Computed values

triclinic Si₂S₃Se [P1, no. 1], P1 order
functional: LDA
remark: doubtful: it includes the strain energy of another functional's geometry
energy relative to the Cm order: -0.226 meV/atom

triclinic MgAgInSe₂S [P1, no. 1], P1 order with 50% unlike pairs
functional: PBEsol
energy relative to the Cm order: -12.93 meV/atom

monoclinic Li₂HgGeS₃Se [Cc, no. 9]
functional: PBEsol
energy relative to the Cm order: 5.073 meV/atom